formula & symmetry & functional & result \\
\hline
Li2PbO2 & C2/c & PBE & unit cell volume 300.9 Å³; number of formula units Z 4 \\
Ni9AuSn2 & P-3m1 & MACE-MPA-0 (machine-learned potential) & unit cell volume (Z = 1) 155.0 Å³; volume per atom 12.91 Å³ \\
SnO$_{2}$ & #87 & rigid-ion Morse (force field) & unit cell volume (Z = 8) 361.2 Å³ \\
ZrGa$_{2}$Al$_{3}$ & #15 & r²SCAN+SOC & unit cell volume 406.4 Å³; number of atoms in the cell 24 \\
LiAuTe2 & P3m1 & r²SCAN & unit cell volume 115.8 Å³; number of formula units Z 1 \\
PdBrCl & P21/c & r²SCAN+rVV10 & unit cell volume 292.2 Å³; number of atoms in the cell 12 \\
K$_{2}$SiH$_{6}$ & #225 & HSE06 & unit cell volume 476.7 Å³; number of atoms in the cell 36; volume per atom 13.24 Å³ \\
Mn$_{3}$FeTe$_{4}$ & #164 & SevenNet-0 (machine-learned potential) & unit cell volume (Z = 1) 172.2 Å³ \\
BaCa$_{3}$SbTe$_{2}$Cl & #71 & r²SCAN & unit cell volume (16 atoms) 553.7 Å³ \\
RbNaNi$_{2}$Rh$_{2}$AlSi$_{3}$ & #25 & r²SCAN+rVV10 & unit cell volume (10 atoms) 182.0 Å³ \\
Hf$_{3}$Bi$_{2}$Sb & #63 & r²SCAN & unit cell volume (Z = 4) 576.4 Å³; volume per atom 24.02 Å³ \\
PdCuAg$_{14}$ & #38 & r²SCAN & unit cell volume 537.6 Å³; number of atoms in the cell 32; volume per atom 16.80 Å³ \\